Calculated properties

Within r²SCAN+rVV10, harmonic, at constant volume, orthorhombic MgSnS2 [Pnma, No. 62] is found to have a harmonic heat capacity at 298 K by r2SCAN of 90.8 J/(mol K).

Within r2SCAN, BiInO3 [R3c] is found to have a vibrational entropy (50 K) of 14.0 J/(mol K), a vibrational entropy (100 K) of 40.0 J/(mol K), a vibrational entropy (200 K) of 88.5 J/(mol K), a vibrational entropy (298 K) of 127.0 J/(mol K), a vibrational entropy (600 K) of 206.0 J/(mol K) and a vibrational entropy (1000 K) of 268.0 J/(mol K).

Within r2SCAN, ScTaAg [P4/nmm] is found to have an energy above hull of 94 meV/atom, a cohesive energy of 5.04 eV/atom, a states at Fermi level of 0.59 per eV per atom, an unenhanced Sommerfeld coefficient of 4.20 mJ/(mol K²), a density of 9.56 g/cm³ and a formation energy with spin-orbit coupling of -0.088 eV/atom.

Eu2IrGa3 [P63/mmc] was studied in r2SCAN, where its vibrational entropy (50 K) equals 34.2 J/(mol K), its vibrational entropy (100 K) equals 98.4 J/(mol K), its vibrational entropy (200 K) equals 189.0 J/(mol K), its vibrational entropy (298 K) equals 245.4 J/(mol K), its vibrational entropy (600 K) equals 348.6 J/(mol K) and its vibrational entropy (1000 K) equals 424.8 J/(mol K).

monoclinic SrCe4S8 [C2/m, No. 12] was studied in r²SCAN+rVV10, where its energy above hull equals 146 meV/atom, its cohesive energy equals 5.52 eV/atom, its states at Fermi level equals 1.62 per eV per atom, its unenhanced Sommerfeld coefficient equals 49.7 mJ/(mol K²) and its density equals 3.75 g/cm³.

Ti2Pd3 [Cmcm] was studied in PBEsol+DMFT, where its electronic heat capacity coefficient γ equals 10.840 mJ/(mol K²).

Within r²SCAN+U+rVV10, monoclinic Bi2FeO(SeO3)2Cl3 [P21/m, No. 11] is found to have an isochoric heat capacity (50 K) of 81 J/(mol K), an isochoric heat capacity (100 K) of 168 J/(mol K), an isochoric heat capacity (200 K) of 264 J/(mol K), an isochoric heat capacity (298 K) of 308 J/(mol K), an isochoric heat capacity (600 K) of 354 J/(mol K) and an isochoric heat capacity (1000 K) of 366 J/(mol K).

Y4PI5 [C2/m] was studied in r²SCAN+rVV10, where its energy above hull equals 6 meV/atom, its cohesive energy equals 4.37 eV/atom, its states at Fermi level equals 0.28 per eV per atom, its unenhanced Sommerfeld coefficient equals 6.7 mJ/(mol K²), its density equals 5.27 g/cm³ and its formation energy with spin-orbit coupling equals -1.540 eV/atom.

Within r2SCAN, monoclinic La6Ru2Zn [C2/m, No. 12] is found to have an energy above hull of 87 meV/atom, a cohesive energy of 4.40 eV/atom, a states at Fermi level of 0.89 per eV per atom, an unenhanced Sommerfeld coefficient of 18.81 mJ/(mol K²) and a density of 6.91 g/cm³.

Within PET-OMAD-S (machine-learned potential), half-Heusler YPtSb is found to have a mean linear thermal expansion coefficient at 300 K of 9.215 10⁻⁶/K, a mean Grüneisen parameter at 300 K of 1.704, a heat capacity at constant pressure at 300 K of 73.17 J/(mol K) and an entropy at 298.15 K of 116.34 J/(mol K).

Within r2SCAN, orthorhombic ScNbCo2Bi2 [Pmn21, No. 31] is found to have an isochoric heat capacity (50 K) of 39.0 J/(mol K), an isochoric heat capacity (100 K) of 91.2 J/(mol K), an isochoric heat capacity (200 K) of 130.2 J/(mol K), an isochoric heat capacity (298 K) of 140.4 J/(mol K), an isochoric heat capacity (600 K) of 147.0 J/(mol K) and an isochoric heat capacity (1000 K) of 148.8 J/(mol K).

IrRh2Pt [R-3m] was studied in PBEsol+DMFT, where its electronic heat capacity coefficient γ equals 13.480 mJ/(mol K²).

Within r²SCAN, harmonic, orthorhombic Zr3CuC [Cmcm, No. 63] is found to have a ratio of the lowest phonon gap's upper edge to its lower (1 if there is no gap) by r2SCAN of 1.87, a zero-point energy by r2SCAN of 43.1 meV per atom and a vibrational entropy at 298 K by r2SCAN of 140.0 J/(mol K).

Within r²SCAN+U, columbite-type NiV2O6 is found to have an isochoric heat capacity (50 K) of 12.6 J/(mol K), an isochoric heat capacity (100 K) of 52.2 J/(mol K), an isochoric heat capacity (200 K) of 122.4 J/(mol K), an isochoric heat capacity (298 K) of 162.0 J/(mol K), an isochoric heat capacity (600 K) of 204.3 J/(mol K) and an isochoric heat capacity (1000 K) of 216.9 J/(mol K).

Within r²SCAN+U+rVV10, trigonal K3TlMn2Br9 [P-3m1, No. 164] is found to have an energy above hull of 87 meV/atom, a states at Fermi level of 0.12 per eV per atom, an unenhanced Sommerfeld coefficient of 4.1 mJ/(mol K²), a density of 3.93 g/cm³ and a formation energy with spin-orbit coupling of -1.361 eV/atom.

Within r2SCAN, La2IrPt [P-3m1] is found to have an energy above hull of 0.0 meV/atom, a cohesive energy of 6.21 eV/atom, a states at Fermi level of 0.63 per eV per atom, an unenhanced Sommerfeld coefficient of 5.96 mJ/(mol K²), a density of 10.67 g/cm³ and a formation energy with spin-orbit coupling of -1.006 eV/atom.

trigonal Ta2Ti3CN4 [P3m1, No. 156] was studied in PBEsol+DMFT, where its electronic heat capacity coefficient γ equals 22.80 mJ/(mol K²).

an amorphous solid of 61.0% B2O3, 30.0% BaO, 9.0% Al2O3 by moles was studied in r²SCAN+rVV10 (remark: a learned potential made the glass), where its vibrational entropy at 300 K equals 1.90 k_B per atom and its zero-point energy equals 113 meV/atom.

Within r2SCAN, monoclinic Ba8Ga2Sn [C2/m, No. 12] is found to have an energy above hull of 31 meV/atom, a cohesive energy of 2.65 eV/atom, a states at Fermi level of 0.43 per eV per atom, an unenhanced Sommerfeld coefficient of 11.1 mJ/(mol K²), a density of 4.62 g/cm³ and a formation energy with spin-orbit coupling of -0.361 eV/atom.

Ti2TaFe [P4/mmm] was studied in PBEsol+DMFT, where its electronic heat capacity coefficient γ equals 8.376 mJ/(mol K²).

Within r2SCAN, orthorhombic BaMgMnS3 [Cmcm, No. 63] is found to have a vibrational entropy (50 K) of 21.0 J/(mol K), a vibrational entropy (100 K) of 65.4 J/(mol K), a vibrational entropy (200 K) of 141.0 J/(mol K), a vibrational entropy (298 K) of 194.4 J/(mol K), a vibrational entropy (600 K) of 294.6 J/(mol K) and a vibrational entropy (1000 K) of 370.2 J/(mol K).

monoclinic K3MnCr2Se6 [C2/m, No. 12] was studied in r2SCAN, where its energy above hull equals 37 meV/atom, its cohesive energy equals 3.41 eV/atom, its states at Fermi level equals 0.29 per eV per atom, its unenhanced Sommerfeld coefficient equals 8.0 mJ/(mol K²) and its density equals 4.35 g/cm³.

Within r²SCAN+rVV10, CuMnP2Se6 [C2] is found to have an energy above hull of 3 meV/atom, a cohesive energy of 3.40 eV/atom, a states at Fermi level of 0.33 per eV per atom, an unenhanced Sommerfeld coefficient of 7.7 mJ/(mol K²) and a density of 4.80 g/cm³.

tetragonal Sr3Au2 [P4/mbm, No. 127] was studied in r2SCAN, where its energy above hull equals 21 meV/atom, its cohesive energy equals 3.12 eV/atom, its states at Fermi level equals 0.75 per eV per atom, its unenhanced Sommerfeld coefficient equals 8.80 mJ/(mol K²), its density equals 6.76 g/cm³ and its formation energy with spin-orbit coupling equals -0.674 eV/atom.